{"compound": "Bi2Ge2S5", "space_group": "No. 164", "method": "HSE06", "calculated least direct gap [eV]": 1.03, "calculated band gap with spin-orbit coupling [eV]": 0.61, "calculated least direct gap with spin-orbit coupling [eV]": 0.69}
{"compound": "Sn(100) on AlF3(11−20) (rhombohedral trifluoride structure)", "method": "r²SCAN+rVV10", "remark": "this method failed a lab check: a work of adhesion's change between two substrates", "work of separation [J/m²]": 0.29, "work of adhesion (at most twice the metal's surface energy) [J/m²]": 0.29, "contact angle [degrees]": 121}
{"compound": "Cu2SmO4", "space_group": "No. 15", "method": "r²SCAN shifted to the HSE06 gap", "remark": "4f levels left out", "calculated onset above band gap [eV]": 0.04, "onset of direct absorption at 10 per μm [eV]": 1.94, "direct absorption at 589 nm [per μm]": 16, "efficiency of an ideal solar cell 0.5 μm thick by direct absorption [%]": 21.7}
{"compound": "RuNiFeV", "space_group": "No. 47", "method": "r2SCAN", "nearest neighbours (Fe–Ni) [Å]": 2.53, "nearest neighbours (V–Ru) [Å]": 2.53}
{"compound": "TiTa2SiC4", "space_group": "No. 156", "system": "20% unlike-species pairs, P3m1 ordering", "method": "MACE-MPA-0 (machine-learned potential)", "energy relative to the P3m1 order with 40% unlike pairs [meV/atom]": 20.11}
{"compound": "GaRh6Mn", "space_group": "No. 123", "method": "r2SCAN", "states at the Fermi level per eV per atom of its element (Mn 3d)": 0.40, "states at the Fermi level per eV per atom of its element (Rh 4d)": 0.85, "states at the Fermi level per eV per atom of its element (Ga 4s)": 0.055, "states at the Fermi level per eV per atom of its element (Ga 4p)": 0.11}
{"compound": "Al3Pd2Ba2", "space_group": "No. 12", "method": "r2SCAN", "colour CIELAB (L*)": 76, "colour CIELAB (a*)": 1, "colour CIELAB (b*)": 6, "colour CIELAB (C*)": 6}
{"compound": "Ag4Au2PtNi", "space_group": "No. 6", "system": "-1.5% isotropic strain within the (001) plane", "method": "r2SCAN", "density of states within about 0.2 eV of the Fermi level [states/eV per atom]": 0.440, "energy relative to the unstrained cell [meV/atom]": 5.982, "mean in-plane stress, positive in tension [GPa]": -4.097}
{"compound": "Li8PuS6", "space_group": "R-3", "method": "r2SCAN", "site moments (Pu) [μB]": 3.99, "site moments (S) [μB]": -0.03}
{"compound": "C20H32CdN4O6S2", "space_group": "No. 2", "method": "r²SCAN+rVV10", "hole mass (at 2° from [01−1]) [m_e]": 7.0, "hole mass (at 4° from [111]) [m_e]": 35, "hole mass (at 26° from the normal to the bc plane) [m_e]": 46}
{"compound": "Cs2SiS3", "space_group": "No. 12", "method": "r²SCAN+rVV10", "mean Bader charge (Cs) [e]": 0.82, "mean Bader charge (Si) [e]": 2.67, "mean Bader charge (S) [e]": -1.44}
{"compound": "PuMgAsN", "space_group": "R-3m", "method": "r2SCAN", "volume [Å³ per atom]": 19}
{"compound": "SnNbRh2", "space_group": "No. 139", "method": "r2SCAN", "field gradient Vzz (Rh) [×10²¹ V/m²]": -0.58, "field gradient's asymmetry (Rh)": 0.00, "field gradient Vzz (Nb) [×10²¹ V/m²]": 2.85, "field gradient's asymmetry (Nb)": 0.00, "quadrupole coupling size (Nb) [MHz]": 22.1, "highest NQR line (Nb) [MHz]": 3.68}
{"compound": "C12H7NO3", "space_group": "No. 2", "method": "r²SCAN+rVV10", "nearest neighbours (C–H) [Å]": 1.08, "nearest neighbours (O–N) [Å]": 1.23, "nearest neighbours (C–C) [Å]": 1.37, "nearest neighbours (C–O) [Å]": 1.37}
{"compound": "Cs3NpBr6", "space_group": "P21/c", "method": "r²SCAN+U", "mean Bader charge (Cs) [e]": 0.86, "mean Bader charge (Np) [e]": 2.00, "mean Bader charge (Br) [e]": -0.77}
{"compound": "ScCaSe2", "space_group": "No. 129", "method": "r2SCAN", "shear modulus [GPa]": 42.4, "Young's modulus [GPa]": 105, "Poisson ratio": 0.23, "density [g/cm³]": 4.39, "hydrostatic bulk modulus [GPa]": 65.5, "universal anisotropy index": 0.77}
{"compound": "ordered InP0.2As0.8", "space_group": "No. 119", "system": "+2.4% isotropic strain within the (001) plane", "method": "r2SCAN", "lattice constant a [Å]": 4.397, "lattice constant c [Å]": 29.48, "density [g/cm³]": 5.271, "mean distance to the nearest neighbour [Å]": 2.642, "shortest distance from In to its first shell of neighbours [Å]": 2.604, "longest distance from In to its first shell of neighbours [Å]": 2.659}
{"compound": "MoBi2O6", "space_group": "No. 29", "method": "GW (G₀W₀@r²SCAN)", "calculated least direct gap [eV]": 3.68, "quasiparticle weight at valence top": 0.75, "quasiparticle weight at conduction bottom": 0.77, "calculated band gap with spin-orbit coupling [eV]": 3.62, "calculated least direct gap with spin-orbit coupling [eV]": 3.66, "observed": "optical gap 2.66 eV (powder, microspheres, Tauc plot)"}
{"compound": "InSn2Te3", "space_group": "C2/m", "method": "PBEsol", "calculated band gap [eV]": 0.0}
{"compound": "SnZnCu2S3Se", "space_group": "No. 9", "method": "PET-MAD-S 1.6 (machine-learned potential)", "volume [Å³ per atom]": 21}
{"compound": "CrIn2N3", "space_group": "No. 12", "method": "r2SCAN", "formation energy [eV per atom]": -0.1}
{"compound": "CeAg2NaCl6", "space_group": "No. 14", "method": "r²SCAN+U", "energy above hull [meV/atom]": 46, "density [g/cm³]": 3.83}
{"compound": "MnPbAg2F8", "space_group": "No. 10", "method": "r²SCAN+U", "field gradient Vzz (Ag) [×10²¹ V/m²]": 9.90, "field gradient's asymmetry (Ag)": 0.00, "field gradient Vzz (Pb) [×10²¹ V/m²]": -20.4, "field gradient's asymmetry (Pb)": 0.41, "field gradient Vzz (Mn) [×10²¹ V/m²]": -2.66, "field gradient's asymmetry (Mn)": 0.58}
{"compound": "SnSe3", "space_group": "No. 62", "method": "r²SCAN+rVV10", "formation energy [eV per atom]": -0.3}